First-principles data

r2SCAN predicts that tetragonal Ag5AuF8 (I-4) has a magnetic moment of 0.00 μB/formula unit.
HSE06+D3 gives monoclinic NbOBr2 (C2) a magnetic moment of 0.00 μB/formula unit.
r2SCAN gives LaZrN2 (P4/nmm) a magnetic moment of 0.00 μB/formula unit.
PBE gives cubic NaCaCd2 (Fm-3m) a magnetic moment of 0.00 μB/formula unit.
r2SCAN predicts that hexagonal ZrCoAl (P-62m) has a magnetic moment of 0.31 μB/formula unit.
r2SCAN predicts that rhombohedral U5P2S3 (R-3m) (remark: the magnetic order is undecided) has a magnetic moment of 13.14 μB/formula unit.
r²SCAN+rVV10 predicts that triclinic Ba2GdGaS5 (P-1) has a magnetic moment of 0.00 μB/formula unit.
r2SCAN predicts that PbVTeO6 (P-31c) has a magnetic moment of 0.00 μB/formula unit.
r²SCAN+rVV10 predicts that monoclinic CsAlS2 (C2/c) has a magnetic moment of 0.00 μB/formula unit.
PBE+U gives cubic NaBa4V3O12 (Im-3m) a magnetic moment of 0.00 μB/formula unit.
r2SCAN gives trigonal Ca2Y2CuAu3Si4 (P-3m1) a magnetic moment of 0.00 μB/formula unit.
r2SCAN gives orthorhombic CaMn3Pt4O12 (Immm) (remark: another spin order may be lower) a magnetic moment of 4.86 μB/formula unit.
r2SCAN gives monoclinic KLiMg3O4 (Cm) a magnetic moment of 0.00 μB/formula unit.
WC gives monoclinic Li2MnO3 a magnetic moment of 0.00 μB/formula unit.
r2SCAN gives tetragonal MgAl (P4/mmm) a magnetic moment of 0.00 μB/formula unit.
PBE+U gives AgMnFeF6 (P321) a magnetic moment of 0.00 μB/formula unit.